First-principles data

amorphous Ba0.6Si0.4O1.4 on top of 4H-SiC
functional: r²SCAN with hybrid band edges
remark: a learned potential made the glass
band offset VBM(4H-SiC) − VBM(Ba0.6Si0.4O1.4): 2.07 eV

LaAuZn2Al (Imm2)
functional: r²SCAN
wavelength of the dip in R(λ): 420 nm
reflectivity at the dip: 44 %